formula; space group; method; remark; result
rhombohedral Bi₂Sb₂Se₃STe₂; R3m; PET-OMAD-S+D3(BJ) (machine-learned potential); -; "cell volume V (hexagonal axes) 1606 Å³; number of atoms in the cell 60"
monoclinic In₂GaAlS₆; Cm; SevenNet-0 (machine-learned potential); -; "cell volume V 438.4 Å³; number of atoms in the cell 20; volume per atom 21.92 Å³"
Mg4NiBi2; I4/mcm; r2SCAN; -; cell volume V (Z = 4) 621.6 Å³
triclinic EuMoO₄Cl; P1̄; r2SCAN; -; "cell volume V 255.4 Å³; number of formula units Z 2"
rhombohedral Cu₄In₂Sn; R3̄m; r2SCAN; -; "cell volume V (hexagonal axes) 368.3 Å³; number of atoms in the cell 21"
MoSi2-type Au2Al; I4/mmm; PBEsol; -; "cell volume V 96.79 Å³; number of formula units Z 2"
Ba4CuNiTi2O12; C2/m; r2SCAN; -; cell volume V (Z = 4) 1078 Å³
Li3SbO4; P2/c; r2SCAN; -; cell volume V (16 atoms) 150.7 Å³
trigonal lanthanum titanium trioxide (LaTiO₃); P3m1; PBE; -; "cell volume V 67.51 Å³; number of formula units Z 1; volume per atom 13.50 Å³"
rhombohedral GeSc₂Te₄; R3̄m; r²SCAN+D3(BJ); -; "cell volume V (hexagonal axes, Z = 3) 648.5 Å³; volume per atom 30.88 Å³"
trigonal SrLaTe₂; P3̄m1; r2SCAN; -; cell volume V (12 atoms) 429.5 Å³
TiSiO4; F-43m; PBE; -; cell volume V (24 atoms) 501.6 Å³
MnIr2Zn; P4/mmm; PBEsol; not the ground state; cell volume V (Z = 1) 52.06 Å³
PbClI; P3m1; LDA; -; "cell volume V 100.5 Å³; number of formula units Z 1"
AuCu3-type lanthanum tristannide; -; PBEsol; -; cell volume V (4 atoms) 105.8 Å³
cubic Cr₂CoTl; Fm3̄m; PBE; -; "cell volume V (16 atoms) 254.8 Å³; volume per atom 15.93 Å³"
tetragonal barium metatantalate (BaTa₂O₆); P4/mmm; r²SCAN+rVV10; -; "cell volume V 126.4 Å³; number of atoms in the cell 9"
K2PdBr3Cl; Amm2; HSE06; -; cell volume V (Z = 2) 476.1 Å³
ZrMo3Hf2Ta2C4N4; C2/m; PET-MAD-S 1.6 (machine-learned potential); -; cell volume V (32 atoms) 355.9 Å³
rhombohedral CS₁₄; R3̄m; rVV10; -; "cell volume V (hexagonal axes, 45 atoms) 1143 Å³; volume per atom 25.40 Å³"
tetragonal TaWMo; I4mm; PET-OMAD-S (machine-learned potential); -; "cell volume V 96.84 Å³; number of formula units Z 2"
tetragonal Na₂HgO₂; I4/mmm; PET-OMAD-S (machine-learned potential); -; "cell volume V 154.4 Å³; number of formula units Z 2"
tetragonal Mg₂HfZr₃In₆; I4mm; r2SCAN; -; "cell volume V 527.7 Å³; number of atoms in the cell 24; volume per atom 21.99 Å³"
orthorhombic Sr₅Si₂P₆; Pbam; r²SCAN+rVV10; -; "cell volume V 642.2 Å³; number of atoms in the cell 26; volume per atom 24.70 Å³"